Computed values

## tetragonal VW₂B₂ in P4/mbm, #127
DFT (r2SCAN) results
phonon contribution to the basal-plane electrical resistivity at 300 K: 15.20 μΩ cm
c-axis electron-phonon resistivity at 300 K: 36.59 μΩ cm
total EPC strength λ: 0.419
mean free path of electrons at 300 K: 6.580 nm

## tetragonal V₂Pd in P4/nmm, #129
DFT (r2SCAN) results
phonon contribution to the basal-plane electrical resistivity at 300 K: 18.68 μΩ cm
c-axis electron-phonon resistivity at 300 K: 66.75 μΩ cm
total EPC strength λ: 0.580
mean free path of electrons at 300 K: 4.873 nm